DFT results

1. YRh₂Ge (No. 194): r²SCAN mean Bader basin volume (Y) 15.0 Å³, mean Bader basin volume (Rh) 19.3 Å³, mean Bader basin volume (Ge) 14.9 Å³
2. cubic cesium tin trichloride (No. 221), holes: r²SCAN + spin-orbit coupling (remark: The undoped crystal's own electrons and holes change the coefficient by 10 μV/K or more up to 10¹⁸ per cm³ at 900 K, and the second set's often at heavier doping and lower temperature too. Those values hang on the gap, and on giving electrons and holes the same relaxation time. r2SCAN usually makes a gap too narrow. HSE06 gives these bands a gap of 0.81 eV) Seebeck coefficient at 900 K (doping 1e+18 per cm³) 296 μV/K, Seebeck coefficient at 900 K (doping 1e+19 per cm³) 162 μV/K
3. Hf₂TiV₃In₂C₂ (No. 69): r²SCAN density 8.837 g/cm³, mean distance to the nearest neighbour 2.254 Å, lattice constant a 7.973 Å, lattice constant b 8.460 Å, lattice constant c 9.041 Å, mean distance from Ti to its 2 nearest neighbours 2.154 Å
4. amorphous Si₀.₀₇₁C₀.₉₂₉:H (16 at.% H, density 2.163 g/cm³): r²SCAN+rVV10 (remark: a learned potential made the glass) pressure 1.0 GPa
5. Pd₃B(010) (Pnma) on MgAl₂O₄(111) (Fd-3m): r²SCAN+rVV10 (remark: this method failed a lab check: work of separation) work of separation 2.55 J/m²
6. NASICON-type AgSn₂(PO₄)₃: r²SCAN electron effective mass 0.42 m_e
7. C₁₀H₁₈Cl₃EuN₂O₅ (No. 2): r²SCAN+rVV10 magnetic moment 0.15 μB/atom
8. Fm-3m CsH(111) on Immm RbO(011), fit 3: r²SCAN+rVV10 with HSE06 band edges valence offset (film less substrate) -0.215 eV, conduction offset (film less substrate) -0.493 eV
9. NpFe2Si2 (I4/mmm): r²SCAN bulk modulus 107 GPa
10. Pd₉AuAl₂ (No. 123): r²SCAN formation energy -0.43 eV/atom
11. SrRuCuGe₂ (No. 119): r²SCAN states at the Fermi level per eV per atom of its element (Sr 4d) 0.38, states at the Fermi level per eV per atom of its element (Ru 4d) 1.34, states at the Fermi level per eV per atom of its element (Cu 3d) 0.24, states at the Fermi level per eV per atom of its element (Ge 4s) 0.038, states at the Fermi level per eV per atom of its element (Ge 4p) 0.42
12. ScCrRu2C (P4/mmm): r²SCAN unscreened plasma energy of free electrons 2.36 eV, lowest plasmon 11.56 eV, sunlight absorbed by an opaque piece 45 %, daylight through a 10 nm film 20 %, width of hyperbolic range 0.00 eV, mean interband ε2 from 800 to 2500 nm 21